Formula & Space group & Theory & Remark & Result \\
\hline
MgFe$_{2}$Ge$_{2}$ & I4/mmm & DFT-r2SCAN & - & magnetic moment 4.5 μB per formula unit \\
Na$_{2}$BeF$_{4}$ & P$\bar{3}$m1 & DFT-PBE & - & magnetic moment 0.00 μB per formula unit \\
Hf4WCr & P4/mmm & DFT-r2SCAN & another spin order may be lower & total spin moment 2.60 μB/formula unit \\
Lu3Hf2N5 & I4/mmm & DFT-r2SCAN & - & total spin moment per formula unit 0.00 μB \\
La$_{2}$LuSn & P4/mmm & DFT-r2SCAN & - & net moment 0.00 μB/formula unit \\
Ba$_{8}$SnGe$_{2}$ & C2/m & DFT-r2SCAN & - & net magnetic moment 0.00 μB/formula unit \\
CrCl$_{2}$ & Pnnm & optB88-vdW & in its own antiferromagnetic order & magnetic moment per formula unit 0.00 μB \\
GdIr4Cu2Zn6 & Immm & PBE+U & another spin order may be lower & magnetic moment 7.20 μB per formula unit \\
Hf2Si3Bi2 & Cmcm & r2SCAN+rVV10 & - & magnetic moment 0.00 μB per formula unit \\
MnCoO$_{4}$ & P2$_{1}$ & HSE06+D3(BJ) & another spin order may be lower & net magnetic moment 4.00 μB/formula unit \\
SrAu$_{4}$S$_{3}$ & P2/m & DFT-r2SCAN & - & net magnetic moment 0.00 μB per formula unit \\
Mg3Gd & Fm-3m & DFT-r2SCAN & not the ground state & net magnetisation 7.44 μB per formula unit \\